DFT results

With PBEsol, we obtain for orthorhombic lithium tantalum niobium oxide (Li₂TaNbO₆) (space group Imm2, No. 44) a unit-cell volume of 246.1 Å³ and a number of atoms in the cell of 20.
Calculations on monoclinic aluminum tantalum oxide (AlTa₃O₉) (space group C2/c, No. 15) with r²SCAN yield a unit-cell volume (52 atoms) of 714.0 Å³ and a volume per atom of 13.73 Å³.
With PET-OMAD-S+D3(BJ) (machine-learned potential), we obtain for trigonal magnesium cadmium sulfide (MgCd₅S₆) (space group P3m1, No. 156) a cell volume V of 284.2 Å³ and a number of formula units Z of 1.
Calculations on trigonal WVS₂Se₂ (space group P3m1, No. 156) with rVV10 yield a unit cell volume (Z = 1) of 117.9 Å³.
Calculations on C12H20Ca2CuN6O22 (space group P-1) with r2SCAN+rVV10 yield a volume of the unit cell of 589.0 Å³ and a number of atoms in the cell of 63.
Calculations on monoclinic Zn₂Si₂PSb₃ (space group C2, No. 5) with PBEsol0+SOC yield a unit cell volume of 390.8 Å³, a number of formula units Z of 2 and a volume per atom of 24.42 Å³.
With r²SCAN, we obtain for orthorhombic Tm-Pt compound Tm₃Pt (space group Pnma, No. 62) a volume of the conventional unit cell of 416.0 Å³, a number of atoms in the cell of 16 and a volume per atom of 26.00 Å³.
Calculations on tetragonal V-W-Al compound V₄WAl (space group P4/mmm, No. 123) with r2SCAN+SOC yield a unit cell volume of 83.71 Å³ and a number of atoms in the cell of 6.
With r²SCAN, we obtain for monoclinic La-Ru-Ir compound La₈Ru₃Ir (space group Cm, No. 8) a conventional cell volume (Z = 2) of 853.9 Å³.
Calculations on rhombohedral Zn₂WTe₂Cl₄ (space group R3m, No. 160) with r2SCAN+rVV10 yield a cell volume (hexagonal axes) of 614.5 Å³, a number of atoms in the cell of 27 and a volume per atom of 22.76 Å³.
Calculations on WMoSiGe3 (space group Amm2) with r²SCAN yield a unit cell volume of 175.6 Å³, a number of formula units Z of 2 and a volume per atom of 14.63 Å³.
Calculations on orthorhombic Nb-Pd compound Nb₂Pd₃ (space group Immm, No. 71) with MACE-MPA-0 (machine-learned potential) yield a unit-cell volume of 161.1 Å³ and a number of formula units Z of 2.
Calculations on orthorhombic nickel cobalt fluoride (NiCoF₄) (space group Cmmm, No. 65) with r2SCAN+U yield a unit-cell volume (Z = 2) of 137.2 Å³.
With rMS-RPBEl, we obtain for hexagonal cobalt silicide (Co₂Si) (space group P6̄2m, No. 189) a cell volume (Z = 3) of 100.0 Å³.
Calculations on monoclinic NaFeO(SeO₃) (space group P2₁/c, No. 14) with r2SCAN+U+rVV10 yield a unit cell volume of 346.4 Å³ and a number of formula units Z of 4.
With r²SCAN, we obtain for trigonal gallium aluminum antimonide (Ga₂AlSb₃) (space group P3m1, No. 156) a unit cell volume of 174.5 Å³ and a number of atoms in the cell of 6.
With HSE06, we obtain for tetragonal W-Ta-Al compound W₅TaAl₂ (space group P4̄m2, No. 115) a unit cell volume of 124.4 Å³, a number of atoms in the cell of 8 and a volume per atom of 15.55 Å³.
Calculations on monoclinic titanium tin sulfide (TiSn₂S₆) (space group C2/m, No. 12) with PBE+D3(BJ) yield a unit cell volume of 381.5 Å³ and a number of formula units Z of 2.
With CHGNet 0.3.0 (machine-learned potential), we obtain for cubic cesium potassium chromium fluoride (CsKCrF₆) (space group F4̄3m, No. 216) a volume of the conventional unit cell (Z = 4) of 692.1 Å³.
Calculations on rhombohedral titanium tin oxide (TiSnO₃) (space group R3̄, No. 148) with HSE06 yield a unit cell volume (hexagonal axes) of 520.5 Å³ and a number of atoms in the cell of 30.
With mBEEF, we obtain for orthorhombic La-Ag-Au compound LaAgAu₃ (space group Imm2, No. 44) a unit cell volume of 213.9 Å³, a number of atoms in the cell of 10 and a volume per atom of 21.39 Å³.
With PBEsol, we obtain for trigonal zirconium tantalum aluminum carbide (Zr₃TaAl₂C₂) (space group P3̄m1, No. 164) a unit cell volume of 259.7 Å³, a number of atoms in the cell of 16 and a volume per atom of 16.23 Å³.
Calculations on cubic protactinium boride (PaB₁₂) (space group Fm3̄m, No. 225) with r²SCAN yield a unit cell volume of 421.2 Å³, a number of atoms in the cell of 52 and a volume per atom of 8.100 Å³.
With PBEsol, we obtain for rhombohedral tin bismuth telluride (Sn₂BiTe) (space group R3̄m, No. 166) a cell volume (hexagonal axes, 12 atoms) of 366.1 Å³.